DFT results

Task: estimate the LAK result for Mn3Pt (space group Pm-3m) (remark: not the ground state; doubtful).
Answer: unit-cell volume 64.24 Å³ and number of formula units Z 1

Q: What does r²SCAN give for Cs3RbK2As2 (space group P3m1, trigonal)?
A: The volume of the unit cell is 348.9 Å³ and the number of formula units Z is 1.

Task: estimate the DFT-LDA result for LiCa (space group Pm-3m).
Answer: cell volume (Z = 1) 57.66 Å³

Q: What does r²SCAN give for Ti2Mn3Ga (space group P63/mmc, hexagonal)?
A: The volume of the conventional unit cell (Z = 2) is 175.2 Å³.

Task: estimate the r²SCAN result for Ba3Ho4O9 (space group R3, rhombohedral).
Answer: volume of the conventional unit cell (hexagonal axes, Z = 3) 805.0 Å³

Task: estimate the PBE+D3(BJ) result for HfVPtSe6 (space group P3m1).
Answer: unit-cell volume (Z = 1) 192.4 Å³ and volume per atom 21.37 Å³

Q: What does r2SCAN+D4 give for CsLiSO4 (space group F-43m)?
A: The unit cell volume (Z = 4) is 470.8 Å³.

Task: estimate the r²SCAN result for Li2Mg2Ge5O13 (space group P-1, triclinic).
Answer: unit cell volume 549.6 Å³, number of formula units Z 2 and volume per atom 12.49 Å³

Task: estimate the r2SCAN+U result for W2Si2O7 (space group C2/m, monoclinic).
Answer: volume of the conventional unit cell 259.6 Å³ and number of formula units Z 2

Q: What does r²SCAN give for Cr2C (dichromium carbide) (space group P-3m1, trigonal)?
A: The cell volume is 30.33 Å³, the number of formula units Z is 1 and the volume per atom is 10.11 Å³.

Q: What does GGA-PBE give for Sr2MnFeO6 (space group Fm-3m, cubic)?
A: The unit cell volume (40 atoms) is 459.1 Å³ and the volume per atom is 11.48 Å³.

Q: What does PET-OMat-S (machine-learned potential) give for CdO (cadmium monoxide) (space group Fm-3m, cubic)?
A: The conventional cell volume (Z = 4) is 109.5 Å³.

Task: estimate the HSE result for TiO (titanium(II) oxide) (space group P-62m, hexagonal).
Answer: volume of the unit cell 60.58 Å³ and number of atoms in the cell 6

Task: estimate the optPBE-vdW result for Rb2Sc2Bi2Te (space group I4/mmm, tetragonal).
Answer: unit cell volume 547.1 Å³, number of formula units Z 2 and volume per atom 39.08 Å³

Task: estimate the HSE result for Ta3CoBi (space group P21/m, monoclinic).
Answer: volume of the unit cell 183.1 Å³ and number of atoms in the cell 10

Task: estimate the GGA-PBEsol result for HfPt2NiSi4 (space group Pm, monoclinic).
Answer: unit cell volume (8 atoms) 120.9 Å³